TlIn2PaSe4 (space group P2/m, #10) | r²SCAN+rVV10 | energy above the hull (EAH) 104 meV atom⁻¹ | energy of cohesion 4.02 eV atom⁻¹ | density of states at the Fermi energy 0.38 per eV per atom | γ_bare 7.20 mJ/(mol K²) | ρ 7.07 g/cm3 | formation energy E_f calculated with spin–orbit coupling (SOC) -0.840 eV atom⁻¹
CoPtNi2N (space group P4/mmm) | PBEsol+DMFT (remark: not the ground state) | Sommerfeld coefficient 34.490 mJ/(mol K²)
ordered In1.5Ga0.5O3 (space group Ia-3, #206) | r²SCAN | average atomic volume at 300 K 12.39 Å^3/atom | density at 300 K 6.84 g/cm3 | static bulk modulus B0 177 GPa | 0 K bulk modulus 172 GPa | 300 K bulk modulus 170 GPa | isobaric heat capacity at 300 K 99.5 J/(mol K)
HfCo2Ga (space group P42/mmc, #131) | PBEsol+DMFT | Sommerfeld coefficient 11.084 mJ/(mol K²)
Zr0.7Ti0.3O2 glass | r²SCAN+rVV10 (remark: a learned potential made the glass) | S_vib at T = 300 K 2.16 k_B per atom | phonon zero-point energy 70.4 meV atom⁻¹
TiCoCuIr (space group F-43m, #216) | PBEsol+DMFT | Sommerfeld coefficient 39.648 mJ/(mol K²)
MnAlIrO6 (space group P-31c, #163) | r²SCAN+U | constant-volume heat capacity (Cv, 50 K) 10.8 J/(mol K) | constant-volume heat capacity (Cv, 100 K) 45.0 J/(mol K) | constant-volume heat capacity (Cv, 200 K) 116.1 J/(mol K) | constant-volume heat capacity (Cv, 298 K) 160.2 J/(mol K) | constant-volume heat capacity (Cv, 600 K) 204.3 J/(mol K) | constant-volume heat capacity (Cv, 1000 K) 216.9 J/(mol K)
CaFeSi2 (space group Cmcm, #63), at 10 GPa | PBEsol+DMFT | Sommerfeld coefficient 9.460 mJ/(mol K²)
Co79B11Si10 glass | r²SCAN (remark: a learned potential made the glass) | S_vib at T = 300 K 3.10 k_B per atom | phonon zero-point energy 45.8 meV atom⁻¹
YPd7Sn2 (space group I4/mmm) | r²SCAN | energy above the hull (EAH) 68 meV atom⁻¹ | energy of cohesion 4.54 eV atom⁻¹ | density of states at the Fermi energy 0.33 per eV per atom | γ_bare 7.8 mJ/(mol K²) | ρ 9.67 g/cm3 | formation energy E_f calculated with spin–orbit coupling (SOC) -0.596 eV atom⁻¹
VNi3Se4 (space group Ima2, #46) | PBEsol+DMFT | Sommerfeld coefficient 34.648 mJ/(mol K²)
CoNi3Se4 (space group P-43m, #215) | PBEsol+DMFT | Sommerfeld coefficient 28.680 mJ/(mol K²)
Y4TiRh5 (space group P4/mmm) | r²SCAN | energy above the hull (EAH) 44 meV atom⁻¹ | energy of cohesion 5.65 eV atom⁻¹ | density of states at the Fermi energy 0.54 per eV per atom | γ_bare 12.7 mJ/(mol K²) | ρ 8.08 g/cm3
V2CrB2 (space group P4/mbm, #127) | r²SCAN | energy above the hull (EAH) 20 meV atom⁻¹ | energy of cohesion 5.76 eV atom⁻¹ | density of states at the Fermi energy 0.27 per eV per atom | γ_bare 3.20 mJ/(mol K²) | ρ 6.17 g/cm3
C15 TiFe2 (space group Fd-3m, #227) | r²SCAN | energy above the hull (EAH) 0.0 meV atom⁻¹ | energy of cohesion 4.89 eV atom⁻¹ | density of states at the Fermi energy 0.70 per eV per atom | γ_bare 4.98 mJ/(mol K²) | ρ 6.66 g/cm3
Ta2O5 (tantalum pentoxide) (space group C2/m, #12) | r²SCAN+rVV10 | vibrational entropy at 50 K 10.5 J/(mol K) | vibrational entropy at 100 K 37.1 J/(mol K) | vibrational entropy at 200 K 95.2 J/(mol K) | vibrational entropy at 298 K 142.8 J/(mol K) | vibrational entropy at 600 K 246.4 J/(mol K) | vibrational entropy at 1000 K 331.1 J/(mol K) [measured: Ta2O5 (phase not stated): standard entropy = 34.2 cal/(mol K) (298 K)]